First-principles data

With PET-OMAD-S (machine-learned potential), we obtain for CuLaCdAsP (Cm) a cell volume V (30 atoms) of 643.8 Å³. Calculations on Zn4NiLu (F-43m) with r²SCAN yield a unit cell volume (24 atoms) of 362.3 Å³.